Calculated properties

A fluorine monovacancy (V_F) in Na3ScF6 (P21/c, No. 14) (4e site (0.15, 0.18, 0.45)) was studied in r2SCAN with HSE06 band edges, where its zero phonon line (hole capture at charge 0) equals 7.36 eV, its relaxation energy (hole capture at charge 0) equals 2.18 eV, its mean phonon energy (hole capture at charge 0) equals 43 meV, its lower bound on the Huang Rhys factor (hole capture at charge 0) equals 50.6, its classical barrier to nonradiative capture (hole capture at charge 0) equals 3.09 eV and its emission peak if radiative (hole capture at charge 0) equals 5.19 eV.
Within r2SCAN+rVV10 with HSE06 band edges, a selenium monovacancy (V_Se) in Ge3TeSe2 (P3m1, No. 156) (Wyckoff position 1c at (2/3, 1/3, 0.12)) (remark: further charges may be stable) is found to have a zero phonon line (hole capture at charge +1) of 0.46 eV, a relaxation energy (hole capture at charge +1) of 0.20 eV, a mean phonon energy (hole capture at charge +1) of 13 meV, a lower bound on the Huang Rhys factor (hole capture at charge +1) of 16.0, a classical barrier to nonradiative capture (hole capture at charge +1) of 0.08 eV and an emission peak if radiative (hole capture at charge +1) of 0.26 eV.
Within r2SCAN+rVV10 with HSE06 band edges, the aluminum self-interstitial (Al_i) in CuAlBr4 (P-42c, No. 112) (remark: further charges may be stable) is found to have a zero phonon line (hole capture at charge 0) of 2.49 eV, a relaxation energy (hole capture at charge 0) of 0.76 eV, a mean phonon energy (hole capture at charge 0) of 21 meV, a classical barrier to nonradiative capture (hole capture at charge 0) of 0.97 eV, an emission peak if radiative (hole capture at charge 0) of 1.72 eV and an emission width at 300 K (hole capture at charge 0) of 0.48 eV.
Within r2SCAN with HSE06 band edges, indium on the titanium site (In_Ti) in In2TiO5 (Pnma, No. 62) is found to have a zero phonon line (electron capture at charge 0) of 2.63 eV, a mean phonon energy (electron capture at charge 0) of 47 meV, a lower bound on the Huang Rhys factor (electron capture at charge 0) of 21.9, a classical barrier to nonradiative capture (electron capture at charge 0) of 0.63 eV and an emission peak if radiative (electron capture at charge 0) of 1.61 eV.
An oxygen dopant on a tellurium site (O_Te) in zincblende MgTe was studied in r2SCAN+rVV10 with HSE06 band edges, where its zero phonon line (hole capture at charge -1) equals 2.84 eV, its relaxation energy (hole capture at charge -1) equals 0.20 eV, its mean phonon energy (hole capture at charge -1) equals 36 meV, its lower bound on the Huang Rhys factor (hole capture at charge -1) equals 5.5, its classical barrier to nonradiative capture (hole capture at charge -1) equals 8.75 eV and its emission peak if radiative (hole capture at charge -1) equals 2.64 eV.
Within r2SCAN with HSE06 band edges, an iron dopant on a zinc site (Fe_Zn) in Zn2Si2SbAs3 (C2, No. 5) is found to have a zero phonon line (hole capture at charge -1) of 0.94 eV, a relaxation energy (hole capture at charge -1) of 0.09 eV, an emission peak if radiative (hole capture at charge -1) of 0.85 eV and an emission width at 300 K (hole capture at charge -1) of 0.16 eV.
Within r2SCAN with HSE06 band edges, a silicon dopant on an arsenic site (Si_As) in Cd3(AsO4)2 (P21/c, No. 14) (4e site (0.08, 0.64, 0.89)) (remark: further charges may be stable) is found to have a zero phonon line (electron capture at charge 0) of 1.86 eV, a relaxation energy (electron capture at charge 0) of 1.42 eV, a mean phonon energy (electron capture at charge 0) of 52 meV, a lower bound on the Huang Rhys factor (electron capture at charge 0) of 27.2 and a classical barrier to nonradiative capture (electron capture at charge 0) of 0.03 eV.
Interstitial H in columbite-type MgV2O6 (Pbcn) was studied in r2SCAN with HSE06 band edges, where its zero phonon line (hole capture at charge 0) equals 2.61 eV, its relaxation energy (hole capture at charge 0) equals 0.87 eV, its mean phonon energy (hole capture at charge 0) equals 85 meV, its lower bound on the Huang Rhys factor (hole capture at charge 0) equals 10.2, its classical barrier to nonradiative capture (hole capture at charge 0) equals 0.88 eV and its emission peak if radiative (hole capture at charge 0) equals 1.75 eV.
V on Mo's site in Rb2MoO2F4 (Ama2) was studied in r2SCAN with HSE06 band edges, where its zero phonon line (electron capture at charge 0) equals 2.74 eV, its relaxation energy (electron capture at charge 0) equals 1.61 eV, its mean phonon energy (electron capture at charge 0) equals 55 meV, its lower bound on the Huang Rhys factor (electron capture at charge 0) equals 29.4, its classical barrier to nonradiative capture (electron capture at charge 0) equals 0.20 eV and its emission peak if radiative (electron capture at charge 0) equals 1.13 eV.
A barium monovacancy (V_Ba) in Ba4Ga2O7 (P21/c, No. 14) (4e site (0.25, 0.55, 0.79)) was studied in r2SCAN with HSE06 band edges, where its zero phonon line (electron capture at charge -1) equals 3.66 eV, its relaxation energy (electron capture at charge -1) equals 1.16 eV, its mean phonon energy (electron capture at charge -1) equals 45 meV, its lower bound on the Huang Rhys factor (electron capture at charge -1) equals 25.7, its classical barrier to nonradiative capture (electron capture at charge -1) equals 1.35 eV and its emission peak if radiative (electron capture at charge -1) equals 2.50 eV.
An arsenic monovacancy (V_As) in AgSnO(AsO4) (C2/c, No. 15) was studied in r2SCAN with HSE06 band edges (remark: further charges may be stable), where its zero phonon line (electron capture at charge 0) equals 1.28 eV, its relaxation energy (electron capture at charge 0) equals 0.51 eV, its mean phonon energy (electron capture at charge 0) equals 47 meV, its classical barrier to nonradiative capture (electron capture at charge 0) equals 0.29 eV, its emission peak if radiative (electron capture at charge 0) equals 0.77 eV and its emission width at 300 K (electron capture at charge 0) equals 0.43 eV.
A chlorine dopant on an oxygen site (Cl_O) in GaVO4 (Cmcm, No. 63) (8f site at (0, 0.24, 0.03)) was studied in r2SCAN with HSE06 band edges (remark: further charges may be stable), where its zero phonon line (hole capture at charge 0) equals 2.89 eV, its relaxation energy (hole capture at charge 0) equals 0.93 eV, its mean phonon energy (hole capture at charge 0) equals 71 meV, its lower bound on the Huang Rhys factor (hole capture at charge 0) equals 13.1, its classical barrier to nonradiative capture (hole capture at charge 0) equals 1.04 eV and its emission peak if radiative (hole capture at charge 0) equals 1.97 eV.